Formula	Symmetry	Functional	Result
Mg2CoZnCu2	C2/m	r²SCAN+rVV10	unit cell volume 166.5 Å³; number of formula units Z 2
TaSn₂SSe₅	Cm	r²SCAN+D3(BJ)	unit cell volume 453.9 Å³; number of atoms in the cell 18